Simulation summary

Crystal & Symmetry & Case & Functional & Remark & Result \\
\hline
Bi3SbO7 & P-1 & F_O defect, site 2i at 0.47 0.38 0.18 & r2SCAN with HSE06 band edges & - & transition level above valence band (+1/-1) 2.92 eV; transition level below conduction band (+1/-1) 0.61 eV \\
monoclinic HfO2 & P21/c & Ba on Hf's site next to Lu on Hf's site & HSE06 & the host may rearrange around Ba_Hf–Lu_Hf(0); the host may rearrange around Ba_Hf–Lu_Hf(-1) & transition level above valence band (0/-1) 0.84 eV; transition level below conduction band (0/-1) 4.85 eV \\
Al17O21N3 & P1 & interstitial O & HSE06 & - & transition level above valence band (0/-2) 3.06 eV; transition level below conduction band (0/-2) 2.81 eV \\
NdSF & P4/nmm & Br on S's site & HSE06 & further charges may be stable; 4f levels left out & transition level above valence band (+1/0) 2.13 eV; transition level below conduction band (+1/0) 0.02 eV \\
magnesium zinc oxide MgZn2O3 & Imm2 & Al_Zn defect & DD-RSH-CAM & - & transition level above valence band (+1/0) 4.84 eV; transition level below conduction band (+1/0) 0.06 eV \\
Mg2Cd2Te3Se & C2 & V_Te defect, site 2a at 0 0.26 0 & r2SCAN+rVV10 with HSE06 band edges & further charges may be stable & transition level above valence band (+2/0) 1.11 eV; transition level below conduction band (+2/0) 1.21 eV \\
Dy-Ni-Bi compound DyNiBi & F-43m & V_Dy defect & r2SCAN with HSE06 band edges & further charges may be stable; 4f levels left out & transition level above valence band (-2/-3) 0.11 eV; transition level below conduction band (-2/-3) 0.20 eV \\
magnesium cadmium oxide MgCd3O4 & Pmmm & V_Mg defect & HSE06 & further charges may be stable & transition level above valence band (+2/-2) 0.14 eV; transition level below conduction band (+2/-2) 1.15 eV \\
skutterudite Rh2Ge3Se3 & - & V_Ge defect, site 18f at 0.01 0.17 0.84 & r2SCAN with HSE06 band edges & further charges may be stable & transition level above valence band (-1/-2) 0.33 eV; transition level below conduction band (-1/-2) 0.65 eV \\
ZrO2 & P42/nmc & Co on Zr's site & r2SCAN with HSE06 band edges & further charges may be stable & transition level above valence band (-2/-3) 5.70 eV \\
chalcopyrite AgAlSe2 & - & Se_Al defect & r2SCAN with HSE06 band edges & - & transition level above valence band (+1/0) 0.76 eV; transition level below conduction band (+1/0) 1.55 eV; transition level above valence band (0/-1) 1.22 eV; transition level below conduction band (0/-1) 1.09 eV; transition level above valence band (-1/-2) 2.18 eV; transition level below conduction band (-1/-2) 0.13 eV \\
AgCdAlTe3 & Cm & Ag vacancy & r2SCAN+rVV10 with HSE06 band edges & - & transition level above valence band (0/-1) 0.08 eV; transition level below conduction band (0/-1) 1.24 eV \\
orthorhombic Sb2Se3 & Pnma & Sn_Sb defect, site 4c at 0.36 0.25 0.96 & r2SCAN+rVV10 with HSE06 band edges & further charges may be stable & transition level above valence band (+1/-1) 0.46 eV; transition level below conduction band (+1/-1) 0.95 eV \\
alpha-TiNI & Pmmn & interstitial N & r2SCAN+rVV10 with HSE06 band edges & further charges may be stable & transition level above valence band (+1/-1) 0.19 eV; transition level below conduction band (+1/-1) 0.35 eV \\
chalcostibite CuSbS2 & - & F_S defect, site 4c at 0.38 0.25 0.6 & r2SCAN+rVV10 with HSE06 band edges & further charges may be stable & transition level above valence band (+1/-1) 1.11 eV; transition level below conduction band (+1/-1) 0.51 eV \\
BaMgTe2O7 & Ama2 & V_Te defect & DD-RSH-CAM & - & transition level above valence band (+3/+2) 1.56 eV; transition level below conduction band (+3/+2) 3.74 eV; transition level above valence band (+2/+1) 1.58 eV; transition level below conduction band (+2/+1) 3.72 eV; transition level above valence band (+1/0) 2.65 eV; transition level below conduction band (+1/0) 2.65 eV \\
calcium tin oxide Ca6SnO8 & Fm-3m & Al_Sn defect & HSE06 & - & transition level above valence band (+1/0) 1.05 eV; transition level below conduction band (+1/0) 3.86 eV; transition level above valence band (0/-1) 1.11 eV; transition level below conduction band (0/-1) 3.80 eV \\
wurtzite InSb & P63mc & Zr on In's site & HSE06 & - & transition level above valence band (+1/0) 0.37 eV; transition level below conduction band (+1/0) 0.00 eV \\
SiSeS & P2_1/c & F_Se defect & r2SCAN+rVV10 with HSE06 band edges & - & transition level above valence band (+1/0) 1.58 eV; transition level below conduction band (+1/0) 2.12 eV; transition level above valence band (0/-1) 2.23 eV; transition level below conduction band (0/-1) 1.47 eV \\
Bi6ZnO7(PO4)2 & C2 & Bi_i defect & DD-RSH-CAM & further charges may be stable & transition level above valence band (+3/+2) 3.04 eV; transition level below conduction band (+3/+2) 1.94 eV; transition level above valence band (+2/+1) 3.66 eV; transition level below conduction band (+2/+1) 1.32 eV \\
orthorhombic YF3 & Pnma & Y_i defect & r2SCAN with HSE06 band edges & - & transition level above valence band (0/-1) 9.15 eV; transition level below conduction band (0/-1) 1.10 eV; transition level above valence band (-1/-2) 9.46 eV; transition level below conduction band (-1/-2) 0.80 eV; transition level above valence band (-2/-3) 9.89 eV; transition level below conduction band (-2/-3) 0.37 eV \\
Sc6TeO12 & R-3 & C_O defect, site 18f at 0.03 0.19 0.88 & r2SCAN with HSE06 band edges & - & transition level above valence band (+4/+3) 2.06 eV; transition level below conduction band (+4/+3) 3.35 eV; transition level above valence band (+3/+2) 2.08 eV; transition level below conduction band (+3/+2) 3.33 eV; transition level above valence band (+2/+1) 2.61 eV; transition level below conduction band (+2/+1) 2.80 eV \\
zinc vanadium oxide ZnV2O6 & Pbcn & native vanadium interstitial & DD-RSH-CAM & - & transition level above valence band (+5/+4) 1.50 eV; transition level below conduction band (+5/+4) 2.70 eV; transition level above valence band (+4/+2) 1.88 eV; transition level below conduction band (+4/+2) 2.32 eV; transition level above valence band (+2/0) 2.09 eV; transition level below conduction band (+2/0) 2.10 eV \\
strontium gallium tantalum oxide Sr2GaTaO6 & I4/m & V_O defect, site 4e at 0 0 0.25 & HSE06 & further charges may be stable & transition level above valence band (+2/0) 3.52 eV; transition level below conduction band (+2/0) 2.15 eV; transition level above valence band (0/-1) 4.82 eV; transition level below conduction band (0/-1) 0.85 eV; transition level above valence band (-1/-2) 5.08 eV; transition level below conduction band (-1/-2) 0.59 eV \\